formula, space group, theory, remark, result
MgO4SiZn, Pnma, r²SCAN, -, unit cell volume (Z = 4) 292.9 Å³
Ca8N2Sb2TeSe, Amm2, HSE, -, unit cell volume 712.9 Å³; number of formula units Z 2
δ-GaSe, P63mc, SevenNet-0+D3(BJ) (machine-learned potential), -, unit cell volume (Z = 8) 396.7 Å³
CuLi3O3, P4_2/mnm, r²SCAN+rVV10, -, unit cell volume 270.2 Å³; number of atoms in the cell 28
Ac7Cs4Na3O14, P3m1, r²SCAN, -, unit cell volume 599.8 Å³; number of atoms in the cell 28
Co7Nb3W3, R3m, PET-OMat-S (machine-learned potential), -, unit cell volume (hexagonal axes) 516.9 Å³; number of atoms in the cell 39; volume per atom 13.25 Å³
IrNaS2, R3m, r²SCAN, -, "unit cell volume (hexagonal axes, Z = 3) 217.8 Å³"
Hf2ZrPt3Zn3, Amm2, GGA-PBEsol, -, unit cell volume (Z = 2) 303.1 Å³
CuAg4Al4, I4/mmm, GGA-PBEsol, -, unit cell volume 279.9 Å³; number of atoms in the cell 18
CoFeScTi, F-43m, r²SCAN, -, unit cell volume 224.8 Å³; number of formula units Z 4
C7Lu6Nb2, Fm-3m, r²SCAN, -, unit cell volume 849.6 Å³; number of atoms in the cell 60; volume per atom 14.16 Å³
Ba2FeNbO6 (barium iron niobate), P4/mmm, GGA-PBEsol, -, unit cell volume 131.8 Å³; number of atoms in the cell 10; volume per atom 13.18 Å³
TiHf2NbSi4, Pmmm, GGA-PBEsol, -, unit cell volume (8 atoms) 127.3 Å³
fluorite-type cobalt disilicide, -, revPBE, -, unit cell volume (12 atoms) 157.0 Å³; volume per atom 13.08 Å³
YO (yttrium monoxide), Fm-3m, HSE, -, unit cell volume (8 atoms) 108.8 Å³
Al3Nb5, Cmmm, HSE, -, unit cell volume (16 atoms) 271.6 Å³
CuNaO, F-43m, GGA-PBEsol, -, unit cell volume 145.2 Å³; number of formula units Z 4; volume per atom 12.10 Å³
BiO6ScSn2, P4/mmm, RPBE, -, unit cell volume 153.0 Å³; number of atoms in the cell 10; volume per atom 15.30 Å³
AlCl2FeO2, Pmm2, rev-vdW-DF2, not the ground state, unit cell volume 92.42 Å³; number of formula units Z 1
HgPd2Te, Fm-3m, r²SCAN+rVV10, -, unit cell volume (Z = 4) 297.0 Å³
CsNbCl6, R-3, r²SCAN+rVV10, -, "unit cell volume (hexagonal axes, 24 atoms) 675.4 Å³"
LiCd2GaS4, I-42m, HSE03, -, unit cell volume (16 atoms) 365.6 Å³
Cd6HgS6Te2Zn, P1, Stillinger-Weber (force field), -, unit cell volume 420.1 Å³; number of formula units Z 1; volume per atom 26.26 Å³
TaNbPt2S6Se2, Cm, SCAN+rVV10, -, unit cell volume 466.4 Å³; number of atoms in the cell 24